Simulation summary

## VYLiO4 in Cmcm, orthorhombic
r²SCAN results
net magnetic moment per formula unit: 0.00 μB

## MoNaO3F in P2_1/m, monoclinic
HSE06 results
net magnetic moment per formula unit: 0.00 μB

## Tl5Ca2N in P-3m1, trigonal
r2SCAN+rVV10 results
net magnetic moment per formula unit: 0.00 μB

## Pt3Si in Cmcm
r²SCAN results
net magnetic moment per formula unit: 0.00 μB

## MnIr3 in P63/mmc
r²SCAN results
remark: not the ground state
net magnetic moment per formula unit: 2.49 μB

## SnFe3 in Pmmn, orthorhombic
r²SCAN results
net magnetic moment per formula unit: 8.05 μB

## SnNaS2 in R-3m, rhombohedral
r2SCAN+rVV10 results
net magnetic moment per formula unit: 0.00 μB

## NiGdO3 in R-3c, rhombohedral
PBEsol+U results
net magnetic moment per formula unit: 8.0 μB